Simulation summary

Within r2SCAN+U+rVV10, MnNpBr5 in C2/c is found to have a unit cell volume (Z = 4) of 1003 Å³. CsNpP2O8 in P-3 was studied in r2SCAN+U, where its unit cell volume equals 211.8 Å³, its number of formula units Z equals 1 and its volume per atom equals 17.65 Å³.